Computed values

Li2V3O7 (P1) by r²SCAN+U -> total magnetic moment per atom 0.0 μB per atom
Li2TiF6 (lithium hexafluorotitanate) (P-31m, No. 162) by DFT-r2SCAN -> total magnetic moment per atom 0.0 μB per atom
Ag2HgSiSe4 (I-42m) by HSE06+D3 -> total magnetic moment per atom 0.0 μB per atom
SrZrN2 (I-42d) by DFT-r2SCAN -> total magnetic moment per atom 0.0 μB per atom
RuCu3KSe4 (P2, No. 3) by DFT-r2SCAN -> total magnetic moment per atom 0.0 μB per atom
MnThGe3 (I4mm, No. 107) by DFT-r2SCAN -> total magnetic moment per atom 0.3 μB per atom
Co5LaP3 (Cmcm, No. 63) by DFT-r2SCAN -> total magnetic moment per atom 0.4 μB per atom
PdCaGe3 (I4mm, No. 107) by DFT-PBEsol -> total magnetic moment per atom 0.0 μB per atom
CuPtMgLa5 (Amm2, No. 38) by DFT-PBE -> total magnetic moment per atom 0.0 μB per atom
beta-Ga2O3 (C2/m) by DFT-r2SCAN -> total magnetic moment per atom 0.0 μB per atom
Pd6YLa (Fm-3m, No. 225) by DFT-r2SCAN -> total magnetic moment per atom 0.0 μB per atom
PtPb2 (I4/mcm) by DFT-r2SCAN -> total magnetic moment per atom 0.0 μB per atom
Bi2Ca2Ba (Pnma, No. 62) by r²SCAN+rVV10 -> total magnetic moment per atom 0.0 μB per atom
Co2Na7O8 (Pm, No. 6) by DFT-r2SCAN (remark: the magnetic order is undecided) -> total magnetic moment per atom 0.5 μB per atom
SiTeS (Cc) by r²SCAN+rVV10 -> total magnetic moment per atom 0.0 μB per atom
Hg2MoO2F4 (C2) by r²SCAN+rVV10 -> total magnetic moment per atom 0.0 μB per atom